{"compound": "trigonal Pa2AmO6", "space_group": "P-3m1", "method": "r2SCAN", "energy above the convex hull [meV/atom]": 6, "cohesive energy (E_coh) [eV/atom]": 7.38, "DOS at the Fermi level [per eV per atom]": 0.50, "bare Sommerfeld coefficient [mJ/(mol K²)]": 10.53, "crystal density [g/cm³]": 10.83, "formation enthalpy with spin-orbit coupling [eV/atom]": -3.841}
{"compound": "monoclinic Ca4RhGe", "space_group": "C2/c", "method": "r2SCAN", "energy above the convex hull [meV/atom]": 48, "cohesive energy (E_coh) [eV/atom]": 3.44, "DOS at the Fermi level [per eV per atom]": 0.48, "bare Sommerfeld coefficient [mJ/(mol K²)]": 6.78, "crystal density [g/cm³]": 3.29}